crystal, space group, case, functional, remark, charge-carrier drift mobility μ at a temperature of 300 K [cm²/Vs], weighted carrier mobility at 300 K [cm²/Vs], D(300 K) [cm²/s], τm(300 K) [fs], percent of resistivity from LA and TA phonons (rounded to the nearest 5%), conductivity effective mass m*c at T = 300 K [m_e]
In3AlAs4, P-43m, electrons, PBEsol on HSE06 bands, -, 9800, 160, 250, 390, 5, 0.069
chalcopyrite ZnSiAs2, I-42d, electrons, PBEsol on HSE06 bands+SOC, The power factor isn't converged with the carriers' mesh of wavevectors, 510, 210, 13, 100, 15, 0.35